Computed values

When Nb₂Co₇ [No. 12] (at 10 GPa) is calculated with PBEsol, the distance from niobium to the furthest atom in its first coordination sphere is 3.187 angstrom and the (V − V_0)/V_0 is -3.820 %. We ran r2SCAN on Nb₆Cr [No. 12] (-0.5% uniaxial strain along [100]) and found that its distance from niobium to the furthest atom in its first coordination sphere is 3.384 angstrom and its mean strain normal to the load axis is 0.232 %.